| Crystal | Symmetry | Case | Theory | Remark | Result |
|---|---|---|---|---|---|
| rhombohedral antimony telluride | R-3m, no. 166 | I-for-Te substitution, Wyckoff position 6c at (0, 0, 0.21) | r2SCAN+rVV10 with HSE06 band edges | further charges may be stable | (+/0) level relative to the valence band maximum 0.43 eV; (+/0) level's depth below the conduction band minimum 0.00 eV |
| BaCaMgPSb | Cmc2$_1$, no. 36 | La-for-Ba substitution | DFT-HSE06 | - | (+/0) level relative to the valence band maximum 1.28 eV; (+/0) level's depth below the conduction band minimum 0.02 eV |
| silver thiophosphate (Ag$_3$PS$_4$) | Pmn2$_1$, no. 31 | Ni-for-Ag substitution, Wyckoff 4b, (x, y, z) = (0.22, 0.3, 0.45) | DFT-HSE06 | - | (+/0) level relative to the valence band maximum 0.61 eV; (+/0) level's depth below the conduction band minimum 1.63 eV |
| aluminum vanadate (AlVO$_4$) | P-1, no. 2 | vacant Al site, Wyck. 2i, x/a = 0.46, y/b = 0.38, z/c = 0.71 | DFT-HSE06 | - | (0/-) level relative to the valence band maximum 1.85 eV; (0/-) level's depth below the conduction band minimum 2.87 eV; (-/3-) level relative to the valence band maximum 2.12 eV; (-/3-) level's depth below the conduction band minimum 2.59 eV |
| alpha-quartz silica | - | defect pair of an Al-for-Si substitution and a Hf-for-Si substitution | PBE0 | the host may rearrange around Al_Si–Hf_Si(+1) | (+/0) level relative to the valence band maximum 0.49 eV |
| cubic Y2O3 | Ia-3 | Zr on Y's site next to a vacancy of Y | DFT-HSE06 | the host may rearrange around Zr_Y–v_Y(+1) | (+/2-) level relative to the valence band maximum 1.55 eV; (+/2-) level's depth below the conduction band minimum 4.11 eV |
| Hf$_3$N$_2$O$_3$ | Cmcm, no. 63 | H interstitial | DD-RSH-CAM | further charges may be stable | (+/-) level relative to the valence band maximum 3.47 eV; (+/-) level's depth below the conduction band minimum 1.95 eV |
| CuNbS$_3$ | Pnma, no. 62 | N-for-S substitution, Wyckoff position 4c at (0.28, 0.25, 0.4) | r2SCAN with HSE06 band edges | further charges may be stable | (+/-) level relative to the valence band maximum 0.10 eV; (+/-) level's depth below the conduction band minimum 0.91 eV |
| double perovskite barium magnesium tungstate | Fm-3m, no. 225 | Pr-for-Ba substitution | r2SCAN with HSE06 band edges | further charges may be stable; 4f levels left out | (+/0) level relative to the valence band maximum 3.60 eV; (+/0) level's depth below the conduction band minimum 0.72 eV |
| Cu2Al2TeS3 | C2 | Cu vacancy | DFT-HSE06 | - | (0/-) level relative to the valence band maximum 0.11 eV; (0/-) level's depth below the conduction band minimum 2.27 eV |
| Cs$_3$DyS$_6$Tb$_2$ | C2/m, no. 12 | vanadium-for-Dy substitution | DD-RSH-CAM | 4f levels left out | (+/0) level relative to the valence band maximum 0.22 eV; (+/0) level's depth below the conduction band minimum 3.47 eV; (0/-) level relative to the valence band maximum 2.41 eV; (0/-) level's depth below the conduction band minimum 1.28 eV |
| AsS$_2$ | P2$_1$, no. 4 | F-for-S substitution, site 2a: 0.32 0.51 0.44 | r2SCAN+rVV10 with HSE06 band edges | further charges may be stable | (+/-) level relative to the valence band maximum 1.28 eV; (+/-) level's depth below the conduction band minimum 0.78 eV |